Computed values

With DFT-PBE, we obtain for ZrGeSi4N8 [No. 82] a cell volume of 309.0 Å³ and a number of atoms in the cell of 28.
With DFT-r2SCAN, we obtain for Ba6MgIn2 [C2/m] a unit-cell volume of 870.8 Å³ and a number of atoms in the cell of 18.